Simulation summary

At the LDA+U level, KGdTe2 (R-3m) (+1.6% uniaxial strain along [0001]) shows a net magnetic moment of 1.75 μB per atom. According to DFT (r2SCAN), Ru5Mg (Cmcm, no. 63) has a net magnetic moment of 0.00 μB per atom. According to DFT (PBEsol), SnCo2Mg2 (P4/mbm, no. 127) has a net magnetic moment of 0.18 μB per atom. At the DFT (r2SCAN) level, Pt2RhNi (P4/mmm, no. 123) shows a net magnetic moment of 0.69 μB per atom. According to DFT (r2SCAN), Co3NbTi4 (Pmmm, no. 47) has a net magnetic moment of 0.19 μB per atom. At the r²SCAN+rVV10 level, VCsS2 (C2/c, no. 15) shows a net magnetic moment of 0.00 μB per atom. According to DFT (r2SCAN), PdNbTi2 (P4/mmm, no. 123) has a net magnetic moment of 0.00 μB per atom. At the r²SCAN+U level, NbCuO3 (C2/m, no. 12) shows a net magnetic moment of 0.00 μB per atom.